DFT results

Formula	Symmetry	Case	expt.	Theory	Result
R-diniobium pentoxide	C2/m, monoclinic	-	Nb2O5 (orthorhombic, Pbam): band gap = 3.5 eV	BLYP	computed smallest direct gap 2.566 eV
potassium lanthanum titanium oxide KLaTi2O6	C2/m, monoclinic	-2% strain applied along the [010] axis	-	HSE06 hybrid DFT	computed smallest direct gap 5.120 eV
C12H16CdN2S8	C2/m, monoclinic	under biaxial strain of +1.6% in the (010) plane	-	rVV10	computed smallest direct gap 1.279 eV
CBr2Se4	Pna21, orthorhombic	at 0.5 GPa	-	DD-RSH-CAM	computed smallest direct gap 2.551 eV
zinc cadmium aluminum bromide ZnCdAl2Br8	P1, triclinic	-	-	HSE06+D3(BJ)	computed smallest direct gap 3.907 eV; shear modulus (Hill average) 7.71 GPa; Young's modulus (Hill average) 19.04 GPa; Poisson's ratio (Hill average) 0.235
nitrogen(IV) oxide	P-1, triclinic	at 8 GPa	-	rVV10	computed smallest direct gap 1.789 eV
HgB2C8N8	P-3m1, trigonal	under biaxial strain of -3% in the (0001) plane	-	rVV10	computed smallest direct gap 4.414 eV
elemental sulfur	P3221, trigonal	+1.5% [0001] uniaxial strain, lateral dimensions fixed	-	DSH	computed smallest direct gap 4.194 eV